{"compound": "Cs2GdTe4Y", "space_group": "P-3m1", "method": "r2SCAN+rVV10", "largest spin moment within a sphere [μB]": 7.03}
{"compound": "SnMoF5", "space_group": "C2/c", "method": "r2SCAN+U", "largest spin moment within a sphere [μB]": 1.75, "mean spin splitting in the top 1 eV of filled states [eV]": 0.050, "mean spin splitting in the bottom 1 eV of empty states [eV]": 0.047, "best other order less best altermagnet [meV per magnetic atom]": -0.2}